We ran r2SCAN+rVV10 on monoclinic UO₂(H₂AsO₄)₂·H₂O in C2/c, #15 and found that its hole mass (at 2° from c) is 4.0 m_e, its hole mass (at 2° from the normal to the bc plane) is 9.8 m_e and its hole mass (along b) is 26 m_e.